Computed values

We ran HSE06 on Ca₂C in Fm3̄m and found that its volume of the conventional unit cell is 247.5 Å³, its number of atoms in the cell is 12 and its volume per atom is 20.62 Å³. We ran PET-OMat-S (machine-learned potential) on CGeSi₆ in Amm2 and found that its volume of the conventional unit cell (Z = 2) is 286.5 Å³. When TiMo5Ge2 in P-4m2 is calculated with r²SCAN, the volume of the conventional unit cell (8 atoms) is 120.6 Å³. We ran PET-OMat-S (machine-learned potential) on BaSc₂Te₄O₁₂ in P1̄ and found that its volume of the conventional unit cell is 335.5 Å³ and its number of formula units Z is 1. We ran EAM (force field) on D022 titanium trialuminide in I4/mmm (remark: doubtful: it relaxed to a cell whose proportions differ from the given one's by over 8%) and found that its volume of the conventional unit cell is 133.4 Å³ and its number of atoms in the cell is 8. When LiNbRhIn in F-43m is calculated with HSE06, the volume of the conventional unit cell (16 atoms) is 248.2 Å³. When Dy₃Fe₂Si₃ in Cmcm is calculated with r²SCAN, the volume of the conventional unit cell (Z = 4) is 598.4 Å³ and the volume per atom is 18.70 Å³. We ran r²SCAN on K₂Zn₂HfSeS₄ in C2/c and found that its volume of the conventional unit cell (40 atoms) is 972.0 Å³. When Cu₃Al₂O₆ in C2/m is calculated with r2SCAN+U, the volume of the conventional unit cell is 211.6 Å³ and the number of formula units Z is 2. We ran r2SCAN+rVV10 on Cs₈HO₃ in R3̄m and found that its volume of the conventional unit cell (hexagonal axes) is 1624 Å³, its number of atoms in the cell is 36 and its volume per atom is 45.11 Å³. When MgPt₂In in Fm3̄m is calculated with SevenNet-0 (machine-learned potential), the volume of the conventional unit cell (16 atoms) is 275.8 Å³. We ran r²SCAN on Ag₅(PO₄)Te in P4/nmm and found that its volume of the conventional unit cell is 360.6 Å³, its number of formula units Z is 2 and its volume per atom is 16.39 Å³. We ran vdW-DF2 on potassium aurate in Cmcm (remark: doubtful: it relaxed to a cell whose proportions differ from the given one's by over 8%) and found that its volume of the conventional unit cell (16 atoms) is 322.3 Å³. When C₁₆H₆S₆ in C2/c is calculated with r2SCAN+rVV10, the volume of the conventional unit cell is 1392 Å³ and the number of formula units Z is 4. When Sr₄Ir₄Ga₂SnGe in I4mm is calculated with PET-OMAD-S (machine-learned potential), the volume of the conventional unit cell is 558.4 Å³ and the number of atoms in the cell is 24. When Ti6V3WSi6 in P312 is calculated with PBE, the volume of the conventional unit cell (16 atoms) is 234.7 Å³. When GeSiSb₂Cl₂ in Pmm2 is calculated with PBE+D3(BJ), the volume of the conventional unit cell (6 atoms) is 175.9 Å³. When Zr₂Ti₃Ge₄ in P2₁/c is calculated with PET-OMat-S (machine-learned potential), the volume of the conventional unit cell (Z = 2) is 310.3 Å³. When K₃AuSe₂ in R3̄c is calculated with PBEsol, the volume of the conventional unit cell (hexagonal axes) is 1226 Å³ and the number of atoms in the cell is 36. When cerium oxytelluride in P3̄m1 is calculated with HSE06, the volume of the conventional unit cell (Z = 1) is 108.5 Å³. When SrZnSi in P6₃/mmc is calculated with r²SCAN, the volume of the conventional unit cell is 143.0 Å³, the number of atoms in the cell is 6 and the volume per atom is 23.83 Å³. When LiTiRhPb in F4̄3m is calculated with PET-OMAD-S+D3(BJ) (machine-learned potential), the volume of the conventional unit cell (16 atoms) is 242.0 Å³ and the volume per atom is 15.13 Å³. When VO(PO4) in P4/n is calculated with r2SCAN+rVV10, the volume of the conventional unit cell is 153.0 Å³ and the number of atoms in the cell is 14. When TaNb₁₂Sn₃ in Pmmm is calculated with r²SCAN, the volume of the conventional unit cell is 296.8 Å³, the number of atoms in the cell is 16 and the volume per atom is 18.55 Å³. We ran r²SCAN on MgBeH₄ in I4̄ and found that its volume of the conventional unit cell is 133.0 Å³, its number of atoms in the cell is 12 and its volume per atom is 11.08 Å³. We ran PBE on Li₁₂Al₂Si₃ in R3̄m and found that its volume of the conventional unit cell (hexagonal axes, 51 atoms) is 765.5 Å³. We ran PBEsol on Al2TaVO8 in I-4 and found that its volume of the conventional unit cell is 226.6 Å³ and its number of formula units Z is 2. We ran HSE06 on Rb2Ra2S3 in C2/m and found that its volume of the conventional unit cell is 606.6 Å³ and its number of atoms in the cell is 14. When CsCuZnF₆ in Imma is calculated with PBE, the volume of the conventional unit cell is 571.7 Å³ and the number of atoms in the cell is 36. When Y₂N in R3̄m is calculated with rev-vdW-DF2, the volume of the conventional unit cell (hexagonal axes) is 185.6 Å³ and the number of atoms in the cell is 9. We ran PBEsol on PtRh in R3̄m and found that its volume of the conventional unit cell (hexagonal axes) is 85.66 Å³ and its number of formula units Z is 3. When Rb₂MnCl₅ in P4/mmm is calculated with r2SCAN+U+rVV10, the volume of the conventional unit cell is 236.2 Å³ and the number of formula units Z is 1.